Calculated properties

With r2SCAN, we obtain for beta-BeO2H2 (remark: signs depend on the cell's orientation) a piezoelectric charge coefficient d14 of 6.5 pC/N, a piezoelectric charge coefficient d25 of 4.2 pC/N and a piezoelectric charge coefficient d36 of 13.2 pC/N.

Calculations on MnCoO2 in No. 122 with r2SCAN+U yield a crystallographic density Dx of 4.83 g/cm3 and an energy above the convex hull of competing phases of 19 meV atom⁻¹.

Calculations on Ni5Pt2Fe3 in No. 156 with MACE-MPA-0 (machine-learned potential) yield a lowest ω_opt(Γ) (< 0 if imaginary) of 29.22 1/cm.

Calculations on Na2TeBr4I2 in C2/m with LDA yield a hole eff. mass (directional harmonic avg.) of 2.367 mₑ.